{"compound": "Ti4AlN3", "space_group": "#194", "method": "PBEsol, at 300 K with vibrations, on the crystal relaxed again in that", "conventional cell volume (Z = 2) [Å³]": 178.7, "volume per atom [Å³]": 11.17}
{"compound": "In4PbP4Se", "space_group": "#160", "method": "LDA", "conventional cell volume (hexagonal axes) [Å³]": 812.8, "number of atoms in the cell": 30}
{"compound": "Fe5V12B2", "space_group": "#38", "method": "r2SCAN", "conventional cell volume [Å³]": 455.6, "number of formula units Z": 2}
{"compound": "Cd6Te4SSe", "space_group": "#8", "method": "SevenNet-0 (machine-learned potential)", "conventional cell volume [Å³]": 801.4, "number of atoms in the cell": 24}
{"compound": "MnBaO2", "space_group": "#152", "method": "PBEsol", "conventional cell volume [Å³]": 198.7, "number of formula units Z": 3}
{"compound": "2H-silicon carbide", "method": "GFN1-xTB (tight binding)", "conventional cell volume (4 atoms) [Å³]": 45.27}
{"compound": "Sn2AlCo2", "space_group": "#164", "method": "PET-OMAD-S (machine-learned potential)", "conventional cell volume [Å³]": 78.54, "number of atoms in the cell": 5, "volume per atom [Å³]": 15.71}
{"compound": "Cu2ZnTiS2Se2", "space_group": "Aem2", "method": "PET-OMat-S (machine-learned potential)", "conventional cell volume (Z = 4) [Å³]": 668.9}